Within r²SCAN+U+rVV10, H2Mg5Ni2O8 (space group I4/mmm, no. 139) is found to have a volume per atom of 8.7 Å³ per atom.